Computed values

crystal & space group & theory & result \\
\hline
Ga$_{2}$NP & R3m, rhombohedral & PBEsol & volume of the conventional unit cell (hexagonal axes) 186.7 Å³; number of atoms in the cell 12; volume per atom 15.55 Å³ \\
AuGe32Si31 & P-43m & r²SCAN & unit-cell volume 1370 Å³; number of atoms in the cell 64 \\